DFT results

[r2SCAN+rVV10] melt-quenched amorphous (SnO₂)₀.₈₄₄(Ga₂O₃)₀.₀₉₈(In₂O₃)₀.₀₅₈ (remark: a learned potential made the glass; this method failed its lab check; its conductivities tend to be low): thermal conductivity at 300 K from Allen-Feldman theory = 0.786 W/m·K, heat diffusivity at 300 K = 0.323 mm²/s
[r2SCAN+rVV10] melt-quenched amorphous In₁₄Te₈₆ (remark: a learned potential made the glass; this method failed its lab check; its conductivities tend to be low): thermal conductivity at 300 K from Allen-Feldman theory = 0.140 W/m·K, heat diffusivity at 300 K = 0.124 mm²/s
[r2SCAN+rVV10] melt-quenched amorphous (ZnO)₀.₅₁(GeO₂)₀.₃(WO₃)₀.₁₉ (remark: a learned potential made the glass; this method failed its lab check; its conductivities tend to be low): thermal conductivity at 300 K from Allen-Feldman theory = 0.639 W/m·K, heat diffusivity at 300 K = 0.268 mm²/s